Simulation summary

Ca₆Te₅ (space group C2/m); r2SCAN+rVV10; rms displacement along one axis at 298 K (Ca) 0.120 Å; rms displacement along one axis at 298 K (Te) 0.105 Å
AgAlSiTe₄ (space group I-4); r2SCAN+rVV10; rms displacement along one axis at 298 K (Ag) 0.149 Å; rms displacement along one axis at 298 K (Al) 0.119 Å; rms displacement along one axis at 298 K (Si) 0.106 Å; rms displacement along one axis at 298 K (Te) 0.115 Å
Ni₂PdO₄ (space group Cmmm); r2SCAN+U; rms displacement along one axis at 298 K (Ni) 0.068 Å; rms displacement along one axis at 298 K (Pd) 0.053 Å; rms displacement along one axis at 298 K (O) 0.071 Å
perovskite NaCoF₃; r2SCAN+U; rms displacement along one axis at 298 K (Na) 0.128 Å; rms displacement along one axis at 298 K (Co) 0.082 Å; rms displacement along one axis at 298 K (F) 0.115 Å
BiGa₂Al(BO₃)₄ (space group C2); r2SCAN; rms displacement along one axis at 298 K (Bi) 0.074 Å; rms displacement along one axis at 298 K (Ga) 0.061 Å; rms displacement along one axis at 298 K (Al) 0.063 Å; rms displacement along one axis at 298 K (B) 0.066 Å; rms displacement along one axis at 298 K (O) 0.077 Å
sulvanite Cu3VS4 (space group P-43m); r2SCAN; rms displacement along one axis at 298 K (Cu) 0.111 Å; rms displacement along one axis at 298 K (V) 0.077 Å; rms displacement along one axis at 298 K (S) 0.095 Å
Sr3Pd2O6 (space group C2/c); r2SCAN; rms displacement along one axis at 298 K (Sr) 0.079 Å; rms displacement along one axis at 298 K (Pd) 0.063 Å; rms displacement along one axis at 298 K (O) 0.084 Å
MgNiSnO₄ (space group Imma); r2SCAN+U; rms displacement along one axis at 298 K (Mg) 0.072 Å; rms displacement along one axis at 298 K (Ni) 0.066 Å; rms displacement along one axis at 298 K (Sn) 0.059 Å; rms displacement along one axis at 298 K (O) 0.072 Å
Ag₂MnSiSe₄ (space group Pmn2₁); r2SCAN+rVV10; rms displacement along one axis at 298 K (Ag) 0.203 Å; rms displacement along one axis at 298 K (Mn) 0.154 Å; rms displacement along one axis at 298 K (Si) 0.118 Å; rms displacement along one axis at 298 K (Se) 0.143 Å
Hf₃GaC (space group Cmcm); r2SCAN; rms displacement along one axis at 298 K (Hf) 0.060 Å; rms displacement along one axis at 298 K (Ga) 0.074 Å; rms displacement along one axis at 298 K (C) 0.065 Å
Zn₂GaPN₄ (space group I-4); r2SCAN; rms displacement along one axis at 298 K (Zn) 0.069 Å; rms displacement along one axis at 298 K (Ga) 0.058 Å; rms displacement along one axis at 298 K (P) 0.051 Å; rms displacement along one axis at 298 K (N) 0.062 Å
BaReH9 (space group Cmcm); r2SCAN; rms displacement along one axis at 298 K (Ba) 0.118 Å; rms displacement along one axis at 298 K (Re) 0.102 Å; rms displacement along one axis at 298 K (H) 0.204 Å
AgVOF₄ (space group P2₁/c); r2SCAN; rms displacement along one axis at 298 K (Ag) 0.173 Å; rms displacement along one axis at 298 K (V) 0.139 Å; rms displacement along one axis at 298 K (O) 0.173 Å; rms displacement along one axis at 298 K (F) 0.174 Å
hexagonal CrSi₂; r2SCAN; rms displacement along one axis at 298 K (Cr) 0.048 Å; rms displacement along one axis at 298 K (Si) 0.059 Å
Er₃O₂F₅ (space group Pnma); r2SCAN; rms displacement along one axis at 298 K (Er) 0.064 Å; rms displacement along one axis at 298 K (O) 0.071 Å; rms displacement along one axis at 298 K (F) 0.101 Å
CrMoSiO6 (space group P42nm); r2SCAN+U; rms displacement along one axis at 298 K (Cr) 0.050 Å; rms displacement along one axis at 298 K (Mo) 0.047 Å; rms displacement along one axis at 298 K (Si) 0.053 Å; rms displacement along one axis at 298 K (O) 0.062 Å